DFT-PBEsol predicts that magnesium acetylide [I4/mmm, #139] has a conventional cell volume of 71.80 Å³, a number of atoms in the cell of 6 and a volume per atom of 11.97 Å³.
DFT (LDA) predicts that Cd2AgGaTe4 [I-42m, #121] has a conventional cell volume of 494.8 Å³ and a number of atoms in the cell of 16.
DFT-r2SCAN gives ZrGe3 [Cmcm, #63] a conventional cell volume of 294.7 Å³ and a number of atoms in the cell of 16.
r2SCAN+rVV10 predicts that V2O2IBr3 [P1, #1] has a conventional cell volume of 179.0 Å³ and a number of atoms in the cell of 8.
PBEsol+D3 predicts that In2Al2N3As [Cmm2, #35] has a conventional cell volume (16 atoms) of 242.6 Å³ and a volume per atom of 15.16 Å³.
DFT-r2SCAN gives Na2LiSbS4 [I-4] (remark: doubtful: it relaxed to a cell whose proportions differ from the given one's by over 8%) a conventional cell volume (16 atoms) of 388.7 Å³.
r2SCAN+D3(BJ) predicts that TiSn2TaSe5S3 [Pm, #6] has a conventional cell volume (12 atoms) of 285.0 Å³ and a volume per atom of 23.75 Å³.
DFT-r2SCAN gives La4PS7 [P-4m2] a conventional cell volume (Z = 1) of 273.0 Å³.
DFT-PBEsol gives GeSi3C4 [P3m1] a conventional cell volume (8 atoms) of 85.79 Å³ and a volume per atom of 10.72 Å³.
DFT-r2SCAN predicts that HgCdTe2 [I-42d, #122] has a conventional cell volume of 564.8 Å³ and a number of formula units Z of 4.
DFT-r2SCAN gives Ta4Pd [I4/m] a conventional cell volume of 174.8 Å³ and a number of atoms in the cell of 10.
DFT-r2SCAN predicts that MgCdSn2As4 [I-4, #82] has a conventional cell volume of 447.9 Å³, a number of formula units Z of 2 and a volume per atom of 27.99 Å³.
DFT-PBE predicts that TmMn4C4 [P4_2/nmc, #137] has a conventional cell volume (Z = 2) of 165.2 Å³.
DFT-PBEsol gives PtNi3Se6 [R3, #146] a conventional cell volume (hexagonal axes) of 527.2 Å³, a number of formula units Z of 3 and a volume per atom of 17.57 Å³.
PET-MAD-S 1.6 (machine-learned potential) predicts that GaAl2P2Sb [I-4m2] has a conventional cell volume of 277.7 Å³, a number of formula units Z of 2 and a volume per atom of 23.14 Å³.
DFT-r2SCAN predicts that MgTaPt6 [P4/mmm] has a conventional cell volume (Z = 1) of 123.0 Å³.
DFT-PBEsol gives CsBaHgSb [F-43m, #216] a conventional cell volume of 604.0 Å³ and a number of formula units Z of 4.
DFT-r2SCAN predicts that ScRuSn4 [I4/mcm] has a conventional cell volume of 533.0 Å³, a number of formula units Z of 4 and a volume per atom of 22.21 Å³.
r2SCAN+U predicts that Sr2TiVO6 [I4/mmm, #139] has a conventional cell volume (Z = 2) of 234.6 Å³.
r2SCAN+rVV10 predicts that TlMgPS4 [C2/m, #12] has a conventional cell volume (Z = 4) of 667.5 Å³.
PBE+U gives Gd3Ag4Pb4 [C2/m, #12] a conventional cell volume of 561.2 Å³ and a number of atoms in the cell of 22.
BEEF-vdW gives LuCuAl [P6_3/mmc, #194] a conventional cell volume of 113.5 Å³ and a number of atoms in the cell of 6.
DFT-PBEsol predicts that Mo2PtNi [Pmm2, #25] has a conventional cell volume of 55.65 Å³ and a number of atoms in the cell of 4.
DFT-PBE gives InGaAs2 [P3m1, #156] a conventional cell volume of 106.7 Å³, a number of formula units Z of 1 and a volume per atom of 26.66 Å³.
DFT-r2SCAN gives Pb2SiC [Cm, #8] a conventional cell volume (Z = 4) of 378.9 Å³.
DFT-r2SCAN predicts that Pb3ZnSnS5 [R3m] has a conventional cell volume (hexagonal axes) of 741.0 Å³ and a number of formula units Z of 3.
DFT-r2SCAN gives Sc4Ag3Ga [P4/mmm, #123] a conventional cell volume of 157.4 Å³ and a number of atoms in the cell of 8.
DFT-r2SCAN gives ScGaAl2O6 [Pna2_1, #33] a conventional cell volume (40 atoms) of 406.4 Å³.
DFT-r2SCAN predicts that BaSr2Mg2In2 [R-3m] has a conventional cell volume (hexagonal axes, Z = 3) of 759.8 Å³.
r2SCAN+U+rVV10 predicts that LiTl2MoCl6 [R-3m, #166] has a conventional cell volume (hexagonal axes) of 1471 Å³ and a number of atoms in the cell of 60.
DFT-PBEsol gives Ta3V3N10 [Amm2, #38] a conventional cell volume (32 atoms) of 371.4 Å³.
DFT-PBEsol gives Li2WS3 [R-3c] a conventional cell volume (hexagonal axes, Z = 6) of 534.8 Å³.